First-principles data

| crystal | space group | theory | remark | total spin moment [μB per formula unit] |
|---|---|---|---|---|
| rhombohedral ScTiBiAlO6 | R3, rhombohedral | GGA-PBE | another spin order may be lower | 0.68 |
| TaBN | P-3m1 | r2SCAN+D4 | - | 0.00 |
| trigonal VSn3S7Se | P3m1, trigonal | GGA-PBEsol | another spin order may be lower | 1.04 |
| monoclinic ZnNi4O5 | C2/m, monoclinic | r2SCAN+U | - | 0.00 |